Computed values

crystal & method & remark & result \\
\hline
glassy 56.2In$_{2}$O$_{3}$·43.8ZnO & r2SCAN+rVV10 & a learned potential made the glass; this method failed its lab check; its conductivities tend to be low & 600 K thermal conductivity by the Allen-Feldman (AF) method 0.894 W m-1 K-1 \\
glassy 50Ta$_{2}$O$_{5}$-50Y$_{2}$O$_{3}$ (mol%) & r2SCAN+rVV10 & a learned potential made the glass; this method failed its lab check; its conductivities tend to be low & 600 K thermal conductivity by the Allen-Feldman (AF) method 0.896 W m-1 K-1 \\
glassy 71.8HfO$_{2}$-14.7La$_{2}$O$_{3}$-13.5Al$_{2}$O$_{3}$ (mol%) & r2SCAN+rVV10 & a learned potential made the glass; this method failed its lab check; its conductivities tend to be low & 100 K thermal conductivity by the Allen-Feldman (AF) method 0.386 W m-1 K-1; 150 K thermal conductivity by the Allen-Feldman (AF) method 0.535 W m-1 K-1; 200 K thermal conductivity by the Allen-Feldman (AF) method 0.649 W m-1 K-1; 250 K thermal conductivity by the Allen-Feldman (AF) method 0.731 W m-1 K-1; 400 K thermal conductivity by the Allen-Feldman (AF) method 0.864 W m-1 K-1; 500 K thermal conductivity by the Allen-Feldman (AF) method 0.906 W m-1 K-1 \\
amorphous Zr62Ti38 oxide & r2SCAN+rVV10 & a learned potential made the glass; this method failed its lab check; its conductivities tend to be low & 600 K thermal conductivity by the Allen-Feldman (AF) method 1.27 W m-1 K-1 \\